First-principles data

AlAgO<sub>2</sub> in P6<sub>3</sub>/mmc, electrons in the conduction band by PBEsol on HSE06 bands → 300 K drift mobility 120 cm²/Vs, weighted mobility μ<sub>w</sub> at room temperature 61 cm²/Vs, diffusivity at room temperature 3.1 cm²/s, τ<sub>m</sub>(300 K) 36 fs, acoustic phonon contribution to resistivity (to the nearest 5%) 25, m*<sub>cond</sub>(300 K) 0.53 m₀